First-principles data

| Formula | Symmetry | Method | Harmonic heat capacity at 298 K by r2SCAN [J/(mol K)] | experimental value |
|---|---|---|---|---|
| calcium carbonate (CaCO₃) | No. 15 | r²SCAN, harmonic, at constant volume | 78.5 | CaCO3 (R-3c): heat capacity 81.88 J/(mol K) (298 K) |
| Mn₃Co₄Ge | No. 139 | r²SCAN, harmonic, at constant volume | 180.0 | - |
| Pd4Cu3Si | I4/mmm | r²SCAN, harmonic, at constant volume | 188.0 | - |
| inverse spinel zinc orthostannate (Zn2SnO4) | No. 74 | r²SCAN, harmonic, at constant volume | 137.2 | - |